Computed values

At the r²SCAN level, orthorhombic Al3 Dy1 O7 Sr1 (Cmm2) shows a volume of the conventional unit cell (Z = 4) of 618.7 Å³ and a volume per atom of 12.89 Å³.
According to AM05, WTe2 (Pmn21) (remark: it relaxed far from the starting structure) has a volume of the conventional unit cell of 489.5 Å³ and a number of formula units Z of 4.